Calculated properties

Q: What does r2SCAN+rVV10 with HSE06 band edges give for an orthorhombic FeAs2(101)/orthorhombic BaTiO3(010) heterostructure, fit 2?
A: The valence band offset Ev(FeAs2) − Ev(BaTiO3) is 2.93 eV and the conduction band offset Ec(FeAs2) − Ec(BaTiO3) is 0.735 eV.

Task: estimate the r2SCAN+rVV10 with HSE06 band edges result for a trigonal Ge2As2Te5(0001)/orthorhombic Cs2P3(111) heterostructure.
Answer: valence band offset Ev(Ge2As2Te5) − Ev(Cs2P3) -0.23 eV and conduction band offset Ec(Ge2As2Te5) − Ec(Cs2P3) -1.17 eV

Q: What does r2SCAN+rVV10 with HSE06 band edges give for R3c BiFeO3(11-20) on Pnma CaTiO3(001)?
A: The valence band offset Ev(BiFeO3) − Ev(CaTiO3) is 0.98 eV and the conduction band offset Ec(BiFeO3) − Ec(CaTiO3) is 0.43 eV.

Task: estimate the r2SCAN+rVV10 with HSE06 band edges result for R-3m Bi2Te3(0001) on R-3c Ga2O3(0001).
Answer: valence band offset Ev(Bi2Te3) − Ev(Ga2O3) 1.98 eV and conduction band offset Ec(Bi2Te3) − Ec(Ga2O3) -2.39 eV